When Cu₂Ni (space group P-62m) is calculated with MACE-MPA-0 (machine-learned potential), the formation energy is 0.06 eV/atom.
We ran r²SCAN on Sn₂OCN₂ (space group Pccn) and found that its strongest infrared line is 2083 cm-1, its strongest infrared line's intensity is 4256 km/mol, its total infrared intensity is 10434 km/mol and its highest polar longitudinal frequency is 2170 cm-1.
When CuAuLu₂ (space group Pmc2₁) is calculated with vdW-DF-cx, the computed band gap is 0.00 eV.
We ran r²SCAN on AlGd₂Ge₂ (space group C2/c) and found that its computed band gap is 0.00 eV.
When HfRuIn5 (space group P4/mmm) is calculated with r²SCAN, the interband ε2 (0.5 eV) is 46, the interband ε2 (0.75 eV) is 26, the interband ε2 (1 eV) is 20, the interband ε2 (1.25 eV) is 21, the interband ε2 (1.5 eV) is 20 and the interband ε2 (2 eV) is 16.
We ran r²SCAN on FeTlS₂ (space group C2/m) and found that its field gradient Vzz (Tl) is 6.03 ×10²¹ V/m², its field gradient's asymmetry (Tl) is 0.91, its field gradient Vzz (Fe) is -2.16 ×10²¹ V/m² and its field gradient's asymmetry (Fe) is 0.48.
When C on As's site in BeAs2 (space group C2/c) (site 8f at 0.17 0.06 0.93, in the growth that favours it most) is calculated with r2SCAN with HSE06 band edges, the formation energy with Fermi level at valence band top (charge 0) is 2.66 eV and the formation energy with Fermi level at valence band top (charge -1) is 2.69 eV.
When C₈H₃NOS₂ (space group P2₁/c) is calculated with r2SCAN+rVV10, the nearest neighbours (C–H) is 1.08 Å, the nearest neighbours (C–N) is 1.16 Å, the nearest neighbours (C–O) is 1.20 Å, the nearest neighbours (C–C) is 1.39 Å and the nearest neighbours (C–S) is 1.73 Å.
When Fm-3m NaCl(100) on P42/nmc ZrO2(001) is calculated with r2SCAN+rVV10, the work of separation is 0.283 J/m², the shortest distance across is 2.54 Å and the interface dipole is -0.477 eV.
We ran r²SCAN on PaU3S4 (space group R-3m) and found that its formation energy is -1.76 eV/atom.
We ran r²SCAN on GaRh₂B (space group P-3m1) and found that its formation energy is -0.46 eV/atom.
When CuCeSi (space group P6₃/mmc) is calculated with r²SCAN, the field gradient Vzz (Cu) is 8.05 ×10²¹ V/m², the field gradient's asymmetry (Cu) is 0.00, the quadrupole coupling size (Cu) is 42.8 MHz, the highest NQR line (Cu) is 21.4 MHz, the field gradient Vzz (Si) is -0.65 ×10²¹ V/m² and the field gradient's asymmetry (Si) is 0.00.
We ran r2SCAN+U on CaMn₃O₁₃P₃ (space group P2₁/m) and found that its volume is 11.6 Å³/atom.
When GaAgCsFrCl₆ (space group F-43m) is calculated with GGA-PBEsol, the shear modulus (Hill average) is 12.48 GPa, the Young's modulus (Hill average) is 33.38 GPa, the elastic constant C11 is 47.20 GPa, the elastic constant C12 is 27.58 GPa and the elastic constant C44 is 14.67 GPa.
When YRuAl (space group Pnma) is calculated with r²SCAN, the plasma frequency is 2.83 eV, the rms Fermi velocity is 3.48 ×10⁵ m/s, the resistivity times mean free path is 22.9 ×10⁻¹⁶ Ω m², the lowest plasma frequency is 2.32 eV, the highest plasma frequency is 3.44 eV and the resistivity times mean free path along best axis is 14.8 ×10⁻¹⁶ Ω m².
When a BaNb₄O₆(001) (P4/mmm)/BeO(10-10) (P6₃mc) junction is calculated with r2SCAN+rVV10, the shortest distance across is 1.73 Å and the interface dipole is -3.26 eV.
When Rh₁₂NiMn₃ (space group P4/mmm) is calculated with r²SCAN, the magnetisation is 0.051 T and the spin polarisation at Fermi level is 21 %.
We ran LDA (VWN) on AgSr₂ (space group Pnnm) (at 4 GPa) and found that its density of states within about 0.2 eV of the Fermi level is 0.717 states/eV per atom.
We ran r2SCAN+rVV10 on NiCoMnTe3 (space group P21/m) and found that its states at the Fermi level per eV per atom of its element (Ni 3d) is 0.49, its states at the Fermi level per eV per atom of its element (Co 3d) is 0.49, its states at the Fermi level per eV per atom of its element (Mn 3d) is 0.20, its states at the Fermi level per eV per atom of its element (Te 5s) is 0.007 and its states at the Fermi level per eV per atom of its element (Te 5p) is 0.32.
We ran r²SCAN on Na3Cr2H9 (space group P-3m1) and found that its energy above hull is 3 meV/atom, its cohesive energy is 2.42 eV/atom and its density is 2.06 g/cm³.
We ran HSE on GaAuI₂Br₂ (space group P1) and found that its computed layer band gap is 3.95 eV.
When AgMgCl₃ (space group R-3) is calculated with DFT-LDA, the shear modulus (Hill average) is 9.55 GPa, the Young's modulus (Hill average) is 26.98 GPa, the elastic constant C11 is 80.74 GPa, the elastic constant C12 is 50.16 GPa and the elastic constant C13 is 40.66 GPa.
We ran r2SCAN+SOC on electrons in Ag2MgSiS4 (space group I-42m) and found that its Seebeck coefficient at 600 K (doping 1e+18 per cm³) is -411 μV/K, its Seebeck coefficient at 600 K (doping 1e+19 per cm³) is -220 μV/K and its Seebeck coefficient at 600 K (doping 1e+20 per cm³) is -75 μV/K.
We ran r²SCAN on Co₃RuSi₈ (space group Cmmm) (at 8 GPa) and found that its volume is 12.6 Å³/atom.